Simulation summary

monoclinic ordered Cd0.25Hg0.75S (No. 8); PET-OMAD-S (machine-learned potential); conventional cell volume 402.6 Å³; number of atoms in the cell 16; volume per atom 25.16 Å³
rhombohedral Sb2Sn2Te5 (No. 160); r2SCAN+rVV10; conventional cell volume (hexagonal axes, Z = 3) 894.2 Å³
rhombohedral RuTi4 (No. 166); r2SCAN+D3(BJ); conventional cell volume (hexagonal axes) 234.1 Å³; number of formula units Z 3
orthorhombic CSr3 (No. 67); optB88-vdW; conventional cell volume (Z = 4) 588.1 Å³
hexagonal Mg5Pd (No. 189); hybrid DFT (HSE06); conventional cell volume 117.8 Å³; number of formula units Z 1; volume per atom 19.64 Å³
monoclinic Co3Mg2O6 (No. 12); DFT (r2SCAN); conventional cell volume (22 atoms) 204.4 Å³
tetragonal Ag4S2Se2Sn (No. 113); SevenNet-0 (machine-learned potential); conventional cell volume (Z = 2) 446.5 Å³; volume per atom 24.81 Å³
orthorhombic Nb2PdSi2 (No. 71); r2SCAN-L; conventional cell volume (10 atoms) 153.0 Å³
orthorhombic As2Na2Ni (No. 63); PET-OMat-S (machine-learned potential); conventional cell volume 424.9 Å³; number of atoms in the cell 20; volume per atom 21.25 Å³
SiTe2 (Ibam); DFT (r2SCAN); conventional cell volume (Z = 4) 451.1 Å³
tetragonal CPb2Si (No. 115); DFT (LDA); conventional cell volume 92.03 Å³; number of atoms in the cell 4
trigonal CuS2Ti (No. 164); DFT (r2SCAN); conventional cell volume 60.80 Å³; number of formula units Z 1
MoIr (P-6m2); DFT (r2SCAN); conventional cell volume 29.48 Å³; number of atoms in the cell 2; volume per atom 14.74 Å³
orthorhombic AlS4Y6 (No. 63); DFT (r2SCAN); conventional cell volume (Z = 4) 1021 Å³
hexagonal InLu3N2 (No. 194); optPBE-vdW; conventional cell volume 211.4 Å³; number of formula units Z 2; volume per atom 17.61 Å³
orthorhombic BaO2Zn (No. 63); DFT (LDA); conventional cell volume 235.0 Å³; number of formula units Z 4; volume per atom 14.69 Å³
orthorhombic Co2Fe2Mn (No. 71); DFT-PBEsol (remark: doubtful); conventional cell volume (Z = 2) 104.0 Å³
InGa5PSb5 (P3m1); PET-OMat-S (machine-learned potential); conventional cell volume 354.2 Å³; number of formula units Z 1
tetragonal AgBCuGaO4 (No. 82); SevenNet-l3i5 (machine-learned potential); conventional cell volume 173.1 Å³; number of formula units Z 2
orthorhombic HgLuOS (No. 67); SevenNet-0 (machine-learned potential); conventional cell volume 297.6 Å³; number of atoms in the cell 16
CoNi2 (Immm); DFT (r2SCAN); conventional cell volume (6 atoms) 63.36 Å³; volume per atom 10.56 Å³
triclinic AlCl5Cs2CuF (No. 2); DFT (r2SCAN); conventional cell volume (20 atoms) 660.6 Å³
chalcopyrite CuInS2 (I-42d); DFT (r2SCAN); conventional cell volume 339.4 Å³; number of formula units Z 4; volume per atom 21.21 Å³
monoclinic Cr6Ti7 (No. 12); DFT (r2SCAN); conventional cell volume 396.5 Å³; number of formula units Z 2
monoclinic BiN2Sc (No. 12); DFT-PBE; conventional cell volume (Z = 4) 233.1 Å³; volume per atom 14.57 Å³
tetragonal SrTe3 (No. 113); DFT (r2SCAN); conventional cell volume (8 atoms) 269.5 Å³
monoclinic GeHfSiZr (No. 6); DFT-PBEsol; conventional cell volume (8 atoms) 139.7 Å³; volume per atom 17.47 Å³
BiSeO (I4/mmm); SCAN+rVV10; conventional cell volume 244.9 Å³; number of formula units Z 4
tetragonal SbSc2Te (No. 123); DFT (r2SCAN); conventional cell volume (4 atoms) 101.6 Å³
orthorhombic Cu4Ge4Y3 (No. 71); DFT-PBEsol; conventional cell volume (22 atoms) 374.7 Å³; volume per atom 17.03 Å³
cubic MgSr (No. 221); DFT (r2SCAN); conventional cell volume 73.92 Å³; number of formula units Z 1
tetragonal Fe5Ni (No. 123); DFT-PBEsol (remark: not the ground state); conventional cell volume (Z = 1) 65.99 Å³